DFT results

SnPb5SeS5 (Pm); HSE06 hybrid DFT; cell volume 323.7 Å³; number of atoms in the cell 12
NiCuAl2 (P3m1); HSE06 hybrid DFT; cell volume (4 atoms) 53.58 Å³
Ga3Al2PSb2As2 (Cm); PET-OMat-S (machine-learned potential); cell volume 509.2 Å³; number of formula units Z 2
Nb8As3P5 (Cm); DFT (PBEsol); cell volume 516.6 Å³; number of formula units Z 2
Ca3ZnO (Pm-3m); r2SCAN-L; cell volume (5 atoms) 109.9 Å³
Ti2CoNi3Si6 (Amm2); MACE-MPA-0 (machine-learned potential) (remark: doubtful: it relaxed to a cell whose proportions differ from the given one's by over 8%); cell volume (24 atoms) 327.6 Å³
CoPd2NiSi4 (Pm); DFT (PBEsol); cell volume 209.4 Å³; number of formula units Z 2
vanadium trichloride (VCl3) (P63/mcm); r2SCAN+rVV10; cell volume 188.5 Å³; number of formula units Z 2
half-Heusler titanium nickel stannide; DFT (PBE); cell volume 209.8 Å³; number of atoms in the cell 12
pyrochlore yttrium zirconate; DFT (PBE); cell volume 1173 Å³; number of atoms in the cell 88
MgNi6P4 (P-6m2); DFT (PBE); cell volume 132.0 Å³; number of formula units Z 1
Sc2Ru4GaSn (P4/mmm); vdW-DF2; cell volume 136.2 Å³; number of atoms in the cell 8
UCuP2 (I4/mmm); DFT (PBE); cell volume (Z = 4) 264.2 Å³
In5Se5Br (Pmn21); r2SCAN+rVV10; cell volume (Z = 2) 588.5 Å³; volume per atom 26.75 Å³
rock salt cobaltous oxide (Fm-3m); rigid-ion Morse (force field) (remark: not the ground state); cell volume 76.38 Å³; number of atoms in the cell 8
CsScTe2 (R-3m); r2SCAN+rVV10; cell volume (hexagonal axes) 425.3 Å³; number of atoms in the cell 12; volume per atom 35.44 Å³